Computed values

DFT (r2SCAN) gives SrZnOTe (P212121) a hole eff. mass (a direction) of 0.90 m₀, a m$_h$* (∥ c) of 3.0 m₀ and an effective mass of holes in the b direction of 3.2 m₀.
DFT (r2SCAN) gives Li$_7$N$_2$I (R3m) a m$_h$ (∥ ab) of 29 m₀ and a m$_h$* (∥ c) of 38 m₀.
r²SCAN+rVV10 gives C$_2$H$_8$CaO$_6$P$_2$ (C2/c) a m$_h$* (∥ c) of 2.6 m₀ and an effective mass of holes in the b direction of 5.1 m₀.
r²SCAN+rVV10 gives YBiO$_2$Br$_2$ (P4mm) a m$_h$ (∥ ab) of 1.2 m₀ and a m$_h$* (∥ c) of 8.1 m₀.
r²SCAN+rVV10 gives C$_5$H$_4$N$_4$O (C2/c) an effective mass of holes in the b direction of 3.2 m₀, an effective mass of holes at 17° to the c-axis of 16 m₀ and a hole effective mass m$_h$* at 17° from the (100) normal of 22 m₀.
r²SCAN+rVV10 gives C$_8$H$_{16}$Cl$_2$N$_4$O$_2$ (P2$_1$) an effective mass of holes in the b direction of 6.3 m₀.
DFT (r2SCAN) gives CaZnOSe (P6$_3$mc) a m$_h$ (∥ ab) of 0.61 m₀ and a m$_h$* (∥ c) of 3.5 m₀.
r²SCAN+rVV10 gives ZnInGaTe$_4$ (I-4) a m$_h$ (∥ ab) of 0.44 m₀ and a m$_h$* (∥ c) of 0.57 m₀.
r²SCAN+U predicts that α-Fe$_2$O$_3$ has a m$_h$ (∥ ab) of 1.6 m₀ and a m$_h$* (∥ c) of 2.3 m₀.
DFT (r2SCAN) predicts that SmYO$_2$S (P3m1) has a m$_h$ (∥ ab) of 0.87 m₀ and a m$_h$* (∥ c) of 4.9 m₀.
r²SCAN+rVV10 gives SiS$_2$ (P2$_1$/c) an effective mass of holes at 3° to the c-axis of 3.6 m₀, a hole effective mass m$_h$* at 3° from the (100) normal of 10 m₀ and an effective mass of holes in the b direction of 22 m₀.
r²SCAN+U+rVV10 predicts that C$_{10}$H$_{24}$CoN$_2$O$_{16}$S$_2$ (P-1) has an effective hole mass m$_h$ parallel to [110] of 2.9 m₀.